compound; symmetry; method; result
monoclinic Fr₅OsO₆; C2/m; r²SCAN; "sizes of spin moments (with spin-orbit coupling, Os) 0.37 μB; net spin moment (with spin-orbit coupling) 0.93 μB per formula unit"
monoclinic CeUBr₂Cl₄; Pm; r2SCAN+U; "sizes of spin moments (with spin-orbit coupling, Ce) 0.98 μB; sizes of spin moments (with spin-orbit coupling, U) 2.66 μB"
trigonal KPuMo₂O₈; P-3m1; r²SCAN; "sizes of spin moments (with spin-orbit coupling, Pu) 4.17 μB; net spin moment (with spin-orbit coupling) 4.87 μB per formula unit"
monoclinic FeNpO₄; P2₁/c; r2SCAN+U; "sizes of spin moments (with spin-orbit coupling, Fe) 3.47 μB; sizes of spin moments (with spin-orbit coupling, Np) 1.01 μB"
K2CuPt2O6; C2/m; r²SCAN; sizes of spin moments (with spin-orbit coupling, Cu) 0.67 μB
Cs2PaS3; Cmcm; r2SCAN+rVV10; "sizes of spin moments (with spin-orbit coupling, Pa) 0.69 μB; net spin moment (with spin-orbit coupling) 0.97 μB per formula unit"
sillenite Bi₂₅FeO₄₀; P23; r2SCAN+U; "sizes of spin moments (with spin-orbit coupling, Fe) 3.77 μB; net spin moment (with spin-orbit coupling) 4.99 μB per formula unit"
monoclinic KYbW₂O₈; -; r²SCAN; "sizes of spin moments (with spin-orbit coupling, Yb) 0.88 μB; net spin moment (with spin-orbit coupling) 0.91 μB per formula unit"